We ran r2SCAN on Cu3Au-type Ni₃Pt and found that its total magnetic moment is 2.72 μB per formula unit. We ran r2SCAN+U on tetragonal K₂NiO₂ (I4/mmm) and found that its total magnetic moment is 0.00 μB per formula unit. We ran r2SCAN on tetragonal Ba₁₃Ta₁₆O₄₈ (P4/mmm) and found that its total magnetic moment is 0.00 μB per formula unit. We ran PBE on trigonal Ba₂Ru (P3̄m1) and found that its total magnetic moment is 0.00 μB per formula unit. We ran r2SCAN on rhombohedral Ti₂Fe₃Sb₂ (R3m) and found that its total magnetic moment is 0.00 μB per formula unit. We ran r2SCAN on monoclinic Na₂Li₄Br₃Cl₃ (Cm) and found that its total magnetic moment is 0.00 μB per formula unit. We ran r2SCAN on rhombohedral Sc₂CO (R3̄m) and found that its total magnetic moment is 0.00 μB per formula unit. We ran r2SCAN on β2-Na₂ThF₆ and found that its total magnetic moment is 0.00 μB per formula unit. When rhombohedral Tl₄Sb₄TeS₇ (R3m) is calculated with vdW-DF-cx, the total magnetic moment is 0.00 μB per formula unit. We ran r2SCAN on cubic Sc₄ZnIn₃ (Im3̄m) and found that its total magnetic moment is 0.00 μB per formula unit. We ran r2SCAN+rVV10 on orthorhombic InGa₂AsSe₃ (Pmm2) and found that its total magnetic moment is 0.00 μB per formula unit. When VW2Si6 (I4/mmm) is calculated with r2SCAN, the total magnetic moment is 0.00 μB per formula unit. We ran r2SCAN on tetragonal UPTe (I4/mmm) (remark: other calculations of this phase find no net moment) and found that its total magnetic moment is 1.95 μB per formula unit. When triclinic Fe₂(C₂H₁₀N₂)(SO₄)₂F₂·2H₂O (P1̄) is calculated with r2SCAN+rVV10, the total magnetic moment is 0.00 μB per formula unit. We ran r2SCAN on orthorhombic Pt₅Zn₂Si (Pbam) and found that its total magnetic moment is 0.00 μB per formula unit. When Zr2FeNiSb2 (I-42d) is calculated with r2SCAN+rVV10, the total magnetic moment is 0.00 μB per formula unit.